We ran DFT (r2SCAN) on TaVB₃ (Cmcm) and found that its C11 is 523 GPa, its C12 is 177 GPa, its C13 is 167 GPa, its C22 is 633 GPa, its C23 is 123 GPa and its C33 is 651 GPa.

We ran DFT (r2SCAN) on Cu₂₇Ag₁₃ (P1) and found that its formation energy from the elements is 0.11 eV atom⁻¹.

When Li2Tl2MgF6 (R-3m) is calculated with r2SCAN shifted to the HSE06 gap, the long-wavelength refractive index is 1.70, the high-frequency relative permittivity is 2.88, the 589 nm refractive index is 1.73, the double refraction at long wavelengths is 0.025, the birefringence value (Δn) at λ = 589 nm is 0.027 and the Abbe number is 33.

We ran DFT (r2SCAN) on copper germanium sulfide (Cmc2₁) (at a temperature of 300 K) and found that its cubic anharmonic force as a percentage of the harmonic force at classical thermal displacements is 21, its Γ_4ph as a percentage of Γ_total for heat-carrying phonons is 14 and its wave-like tunneling share of κL in percent is 2.

When C2/m Ga2O3(100) on I41/amd ZrSiO4(110) is calculated with r2SCAN+rVV10, the W_sep is 0.934 J/m^2, the shortest film–substrate distance is 1.95 angstrom and the interfacial dipole energy is -0.116 eV.

We ran r2SCAN+SOC on the point defect Zr(In) in TiAl3-type Pd₃In (I4/mmm) (1 out of 8) and found that its density of states within about 0.4 eV of the Fermi energy is 0.426 states/eV per atom.

When Zr3RhAu2Al3 (P-62m) is calculated with DFT (r2SCAN), the wavelength of the dip in reflectivity is 400 nm and the dip reflectivity R_dip is 39 %.

We ran DFT (r2SCAN) on YPtGa (Pnma) (remark: without LO-TO splitting) and found that its top zone-centre optical mode is 212 cm⁻¹.

When Ti₂CoPd (P4/mmm) is calculated with DFT (r2SCAN) (remark: metallic, and in good metals electrons carry most of the heat), the bulk modulus divided by modulus of rigidity is 3.11, the speed of sound (longitudinal) is 5.53 km s⁻¹, the sound velocity vT (shear mode) is 2.62 km s⁻¹, the average sound speed v_avg is 2.95 km s⁻¹, the Debye temperature is 360 K and the minimum lattice thermal conductivity is 1.0 W/mK.

When MgZn₃Se₄ (I4̄2m) is calculated with DFT (r2SCAN), the E(VB) − E(VB−1) is 0.00 eV.

We ran DFT (r2SCAN) on Ni6Pd2Pt (P42/mnm) and found that its total DOS at the Fermi energy calculated with SOC is 0.88 per eV per atom.

When the (101) surface of NbRh (P4/mmm) is calculated with DFT (r2SCAN), the E_vac − EF is 4.53 eV.

We ran DFT (r2SCAN) on Y₃NpPu₂N₆ (C2/m) and found that its calculated band gap is 0.00 eV.

We ran HSE06 with spin–orbit coupling on n-type carriers in Cs₂NaAl₃F₁₂ (R3̄m) and found that its S (600 K, doping 1e+18 cm⁻³) is -492 μV/K, its S (600 K, doping 1e+19 cm⁻³) is -296 μV/K and its S (600 K, doping 1e+20 cm⁻³) is -122 μV/K.

We ran DFT (r2SCAN) on Na₃BN₂ (P2₁/c) and found that its elastic shear modulus is 25 GPa and its modulus of elasticity is 66 GPa.

When KSr₂SbCl₈ (P2/m) is calculated with r2SCAN+rVV10, the DOS-weighted average of E − E_VBM over occupied Cl 3p states is -1.94 eV.